DFT results

LaAgAuIn (space group No. 216) by DFT (r2SCAN) => enthalpy of formation -0.59 eV per atom
PbV2O6 (space group No. 12) by r2SCAN+rVV10 => average on-site force constant of Pb 89 N/m, average on-site force constant of V 656 N/m, average on-site force constant of O 239 N/m
YPSe2S2 (space group No. 2) by r2SCAN+rVV10 => theoretical single-layer band gap 2.01 eV, theoretical smallest direct gap of the isolated layer 2.09 eV
ordered Zr3In0.5Al0.5 (space group No. 123) by DFT (r2SCAN) => mean imaginary dielectric constant ε₂ due to interband transitions at wavelengths of 800 to 2500 nm 50